First-principles data

L21 Ni2MnGa | MACE-MPA-0 (machine-learned potential) | cell volume (16 atoms): 197.0 Å³